| Crystal | Symmetry | System | Theory | Remark | Result |
|---|---|---|---|---|---|
| Bi2Cu2O2TeSe | No. 99 | p-type transport | HSE06+SOC | - | maximum PF/τ at room temperature 33 ×10¹⁰ W/(m K² s); maximum PF/τ at 600 K 58 ×10¹⁰ W/(m K² s); maximum PF/τ at 900 K 72 ×10¹⁰ W/(m K² s) |
| Pb2ZrTiO6 | No. 160 | conduction-band electrons | HSE06+SOC | - | maximum PF/τ at room temperature 13 ×10¹⁰ W/(m K² s); maximum PF/τ at 600 K 38 ×10¹⁰ W/(m K² s); maximum PF/τ at 900 K 60 ×10¹⁰ W/(m K² s) |
| Mg3MoO6 | No. 148 | p-type transport | HSE06+SOC | The holes are so heavy that they may hop rather than move in bands, which the calculation assumes | maximum PF/τ at room temperature 14 ×10¹⁰ W/(m K² s); maximum PF/τ at 600 K 19 ×10¹⁰ W/(m K² s); maximum PF/τ at 900 K 21 ×10¹⁰ W/(m K² s) |
| CdZnSi2P4 | No. 82 | p-type transport | HSE06+SOC | - | peak thermoelectric power factor per relaxation time at room temperature for a thermopower magnitude of 100 μV/K or more 20 ×10¹⁰ W/(m K² s) |
| LaCuSnSe3 | No. 11 | p-type transport | r2SCAN+SOC | The undoped crystal's own electrons and holes change the coefficient by 10 μV/K or more up to 10¹⁸ per cm³ at 900 K, and the second set's often at heavier doping and lower temperature too. Those values hang on the gap, and on giving electrons and holes the same relaxation time. r2SCAN usually makes a gap too narrow | maximum PF/τ at room temperature 6.5 ×10¹⁰ W/(m K² s); maximum PF/τ at 600 K 16 ×10¹⁰ W/(m K² s); maximum PF/τ at 900 K 23 ×10¹⁰ W/(m K² s) |
| Cu2ZnSiSe2S2 | No. 42 | conduction-band electrons | HSE06+SOC | - | maximum PF/τ at room temperature 4.5 ×10¹⁰ W/(m K² s); maximum PF/τ at 600 K 18 ×10¹⁰ W/(m K² s); maximum PF/τ at 900 K 39 ×10¹⁰ W/(m K² s) |
| Ba2Sr2As2O | No. 139 | p-type transport | r2SCAN+SOC | The undoped crystal's own electrons and holes change the coefficient by 10 μV/K or more up to 10¹⁸ per cm³ at 900 K, and the second set's often at heavier doping and lower temperature too. Those values hang on the gap, and on giving electrons and holes the same relaxation time. r2SCAN usually makes a gap too narrow. HSE06 gives these bands a gap of 1.07 eV | maximum PF/τ at room temperature 3.3 ×10¹⁰ W/(m K² s); maximum PF/τ at 600 K 14 ×10¹⁰ W/(m K² s); maximum PF/τ at 900 K 28 ×10¹⁰ W/(m K² s) |
| HfZrSeS5 | Pm | holes | r2SCAN+SOC | The undoped crystal's own electrons and holes change the coefficient by 10 μV/K or more up to 10¹⁸ per cm³ at 900 K, and the second set's often at heavier doping and lower temperature too. Those values hang on the gap, and on giving electrons and holes the same relaxation time. r2SCAN usually makes a gap too narrow. HSE06 gives these bands a gap of 1.76 eV | maximum PF/τ at room temperature 13 ×10¹⁰ W/(m K² s); maximum PF/τ at 600 K 26 ×10¹⁰ W/(m K² s); maximum PF/τ at 900 K 38 ×10¹⁰ W/(m K² s) |
| Li2SnSe3 | No. 9 | p-type transport | HSE06+SOC | - | peak thermoelectric power factor per relaxation time at room temperature for a thermopower magnitude of 100 μV/K or more 4.7 ×10¹⁰ W/(m K² s) |
| C10H26O6P2Sn | P-1 | holes | HSE06+SOC | The holes are so heavy that they may hop rather than move in bands, which the calculation assumes | maximum PF/τ at room temperature 4.6 ×10¹⁰ W/(m K² s); maximum PF/τ at 600 K 4.4 ×10¹⁰ W/(m K² s); maximum PF/τ at 900 K 3.5 ×10¹⁰ W/(m K² s) |
| BaSn3Te4 | No. 65 | conduction-band electrons | r2SCAN+SOC | The undoped crystal's own electrons and holes change the coefficient by 10 μV/K or more up to 10¹⁸ per cm³ at 600 K and up to 10¹⁹ at 900 K, and the second set's often at heavier doping and lower temperature too. Those values hang on the gap, and on giving electrons and holes the same relaxation time. r2SCAN usually makes a gap too narrow. HSE06 gives these bands a gap of 0.41 eV | maximum PF/τ at room temperature 16 ×10¹⁰ W/(m K² s); maximum PF/τ at 600 K 57 ×10¹⁰ W/(m K² s); maximum PF/τ at 900 K 110 ×10¹⁰ W/(m K² s) |
| PbZrO3 | No. 167 | conduction-band electrons | HSE06+SOC | - | maximum PF/τ at room temperature 11 ×10¹⁰ W/(m K² s); maximum PF/τ at 600 K 32 ×10¹⁰ W/(m K² s); maximum PF/τ at 900 K 55 ×10¹⁰ W/(m K² s) |
| L-Mg2NF | - | p-type transport | HSE06+SOC | - | maximum PF/τ at room temperature 24 ×10¹⁰ W/(m K² s); maximum PF/τ at 600 K 45 ×10¹⁰ W/(m K² s); maximum PF/τ at 900 K 56 ×10¹⁰ W/(m K² s) |
| CdSe | No. 160 | p-type transport | r2SCAN+SOC | The undoped crystal's own electrons and holes change the coefficient by 10 μV/K or more up to 10¹⁸ per cm³ at 900 K, and the second set's often at heavier doping and lower temperature too. Those values hang on the gap, and on giving electrons and holes the same relaxation time. r2SCAN usually makes a gap too narrow. HSE06 gives these bands a gap of 1.44 eV | maximum PF/τ at room temperature 5.9 ×10¹⁰ W/(m K² s); maximum PF/τ at 600 K 16 ×10¹⁰ W/(m K² s); maximum PF/τ at 900 K 32 ×10¹⁰ W/(m K² s) |
| Ba3SiO5 | P-43m | electrons | HSE06+SOC | - | maximum PF/τ at room temperature 2.6 ×10¹⁰ W/(m K² s); maximum PF/τ at 600 K 6.8 ×10¹⁰ W/(m K² s); maximum PF/τ at 900 K 11 ×10¹⁰ W/(m K² s) |
| LaAgZnAs2 | No. 156 | p-type transport | HSE06+SOC | - | peak thermoelectric power factor per relaxation time at room temperature for a thermopower magnitude of 100 μV/K or more 3.3 ×10¹⁰ W/(m K² s); peak thermoelectric power factor per relaxation time at 600 K for a thermopower magnitude of 100 μV/K or more 21 ×10¹⁰ W/(m K² s); peak thermoelectric power factor per relaxation time at 900 K for a thermopower magnitude of 100 μV/K or more 55 ×10¹⁰ W/(m K² s) |
| 2H-CuInO2 | - | p-type transport | HSE06+SOC | - | maximum PF/τ at room temperature 30 ×10¹⁰ W/(m K² s); maximum PF/τ at 600 K 59 ×10¹⁰ W/(m K² s); maximum PF/τ at 900 K 80 ×10¹⁰ W/(m K² s) |
| AgAlTeSe | No. 24 | conduction-band electrons | HSE06+SOC | - | maximum PF/τ at room temperature 1.6 ×10¹⁰ W/(m K² s); maximum PF/τ at 600 K 4.5 ×10¹⁰ W/(m K² s); maximum PF/τ at 900 K 8.1 ×10¹⁰ W/(m K² s) |
| CaAuAs | No. 194 | p-type transport | r2SCAN+SOC | The undoped crystal's own electrons and holes change the coefficient by 10 μV/K or more up to 10²⁰ per cm³ at 300 K, up to 10²⁰ at 600 K and up to 10²⁰ at 900 K, and the second set's often at heavier doping and lower temperature too. Those values hang on the overlap, and on giving electrons and holes the same relaxation time. r2SCAN can close a real gap | maximum PF/τ at room temperature 2.3 ×10¹⁰ W/(m K² s); maximum PF/τ at 600 K 5.4 ×10¹⁰ W/(m K² s); maximum PF/τ at 900 K 12 ×10¹⁰ W/(m K² s) |
| AlVO4 | No. 12 | conduction-band electrons | r2SCAN+SOC | - | maximum PF/τ at room temperature 34 ×10¹⁰ W/(m K² s); maximum PF/τ at 600 K 48 ×10¹⁰ W/(m K² s); maximum PF/τ at 900 K 50 ×10¹⁰ W/(m K² s) |
| Ta2O5 | No. 12 | conduction-band electrons | HSE06+SOC | - | maximum PF/τ at room temperature 9.6 ×10¹⁰ W/(m K² s); maximum PF/τ at 600 K 32 ×10¹⁰ W/(m K² s); maximum PF/τ at 900 K 59 ×10¹⁰ W/(m K² s) |
| Sr3P14 | No. 14 | conduction-band electrons | r2SCAN+SOC | - | maximum PF/τ at room temperature 20 ×10¹⁰ W/(m K² s); maximum PF/τ at 600 K 33 ×10¹⁰ W/(m K² s); maximum PF/τ at 900 K 39 ×10¹⁰ W/(m K² s) |
| cubic perovskite RbPbF3 | No. 221 | conduction-band electrons | r2SCAN+SOC | - | maximum PF/τ at room temperature 2.6 ×10¹⁰ W/(m K² s); maximum PF/τ at 600 K 7.1 ×10¹⁰ W/(m K² s); maximum PF/τ at 900 K 13 ×10¹⁰ W/(m K² s) |
| ThSe2 | No. 62 | p-type transport | HSE06+SOC | - | peak thermoelectric power factor per relaxation time at room temperature for a thermopower magnitude of 100 μV/K or more 6.5 ×10¹⁰ W/(m K² s) |
| CdInSbSe | No. 160 | conduction-band electrons | HSE06+SOC | - | maximum PF/τ at room temperature 0.85 ×10¹⁰ W/(m K² s); maximum PF/τ at 600 K 2.6 ×10¹⁰ W/(m K² s); maximum PF/τ at 900 K 5.3 ×10¹⁰ W/(m K² s) |
| TeSO4 | No. 46 | p-type transport | HSE06+SOC | - | maximum PF/τ at room temperature 13 ×10¹⁰ W/(m K² s); maximum PF/τ at 600 K 25 ×10¹⁰ W/(m K² s); maximum PF/τ at 900 K 30 ×10¹⁰ W/(m K² s) |
| clinopyroxene MgGeO3 | - | conduction-band electrons | r2SCAN+SOC | - | maximum PF/τ at room temperature 2.5 ×10¹⁰ W/(m K² s); maximum PF/τ at 600 K 7.0 ×10¹⁰ W/(m K² s); maximum PF/τ at 900 K 13 ×10¹⁰ W/(m K² s) |
| SrBiO3 | No. 146 | p-type transport | HSE06+SOC | The holes are so heavy that they may hop rather than move in bands, which the calculation assumes | maximum PF/τ at room temperature 14 ×10¹⁰ W/(m K² s); maximum PF/τ at 600 K 14 ×10¹⁰ W/(m K² s); maximum PF/τ at 900 K 13 ×10¹⁰ W/(m K² s) |
| CaSeO4·2H2O | No. 15 | p-type transport | HSE06+SOC | The holes are so heavy that they may hop rather than move in bands, which the calculation assumes | maximum PF/τ at room temperature 11 ×10¹⁰ W/(m K² s); maximum PF/τ at 600 K 11 ×10¹⁰ W/(m K² s); maximum PF/τ at 900 K 11 ×10¹⁰ W/(m K² s) |
| SrLaCuTe2S | No. 63 | conduction-band electrons | HSE06+SOC | - | maximum PF/τ at room temperature 3.2 ×10¹⁰ W/(m K² s); maximum PF/τ at 600 K 8.8 ×10¹⁰ W/(m K² s); maximum PF/τ at 900 K 16 ×10¹⁰ W/(m K² s) |
| CdZnSe2 | No. 122 | conduction-band electrons | HSE06+SOC | - | maximum PF/τ at room temperature 1.4 ×10¹⁰ W/(m K² s); maximum PF/τ at 600 K 3.9 ×10¹⁰ W/(m K² s); maximum PF/τ at 900 K 6.9 ×10¹⁰ W/(m K² s) |
| InTeS | P21/c | electrons | r2SCAN+SOC | The undoped crystal's own electrons and holes change the coefficient by 10 μV/K or more up to 10¹⁹ per cm³ at 300 K, up to 10²⁰ at 600 K and up to 10²⁰ at 900 K, and the second set's often at heavier doping and lower temperature too. Those values, of which some even have their sign reversed, hang on the gap, and on giving electrons and holes the same relaxation time. r2SCAN usually makes a gap too narrow. HSE06 gives these bands a gap of 0.46 eV | maximum PF/τ at room temperature 4.6 ×10¹⁰ W/(m K² s); maximum PF/τ at 600 K 13 ×10¹⁰ W/(m K² s); maximum PF/τ at 900 K 21 ×10¹⁰ W/(m K² s) |